Compound; Symmetry; Theory; Result
ScAg2In; Fm-3m; PBEsol; conventional cell volume (Z = 4) 297.8 Å³
MnF3; P42/mnm; r²SCAN+U; "conventional cell volume 203.4 Å³; number of formula units Z 4"
LiTaO3; R-3c; PBEsol; "conventional cell volume (hexagonal axes) 317.9 Å³; number of formula units Z 6"
HfZr₂Pt; P4/mmm, tetragonal; r2SCAN; conventional cell volume (Z = 1) 81.60 Å³
Tl₂MgPdF₆; I4/m, tetragonal; r²SCAN+rVV10; conventional cell volume (Z = 2) 302.6 Å³
MoCo5; Cmmm; MACE-MPA-0 (machine-learned potential); conventional cell volume (12 atoms) 136.6 Å³
MgPbO₂; P4mm, tetragonal; PBE+D3(BJ); conventional cell volume (Z = 1) 67.09 Å³
Ni4BP; P4/mmm; r2SCAN; "conventional cell volume 63.01 Å³; number of atoms in the cell 6; volume per atom 10.50 Å³"
MoTcP2; P-6m2; r2SCAN; "conventional cell volume 113.4 Å³; number of atoms in the cell 8"
BaSrHf2O6; Imm2; SevenNet-l3i5 (machine-learned potential); "conventional cell volume 288.1 Å³; number of atoms in the cell 20"
Ga₃AlN₃As; P3m1, trigonal; r2SCAN; conventional cell volume (16 atoms) 218.5 Å³
Ba₂CaNbS₆; C2/m, monoclinic; r2SCAN; "conventional cell volume 517.7 Å³; number of formula units Z 2"